Calculated properties

formula & symmetry & theory & result \\
\hline
Pa2O4F & R-3m, no. 166 & r²SCAN & magnetic moment at the Pa site 0.40 μB \\
Sr3Ni2Si3 & Cmcm & r²SCAN & imaginary dielectric function ε2 (interband only) at 0.5 eV 49; imaginary dielectric function ε2 (interband only) at 0.75 eV 30; imaginary dielectric function ε2 (interband only) at 1 eV 20; imaginary dielectric function ε2 (interband only) at 1.25 eV 16; imaginary dielectric function ε2 (interband only) at 1.5 eV 11; imaginary dielectric function ε2 (interband only) at 2 eV 9.9 \\